First-principles data

r²SCAN run on Mg3CdS4 (magnesium cadmium sulfide) in P-43m, (210) face, outermost layer a half-occupied layer of Mg, subsurface 2 S finished: ESS − EV (filled surface states) = 0.56 eV, half the trace of the surface stress tensor (tensile positive) = 0.4 N/m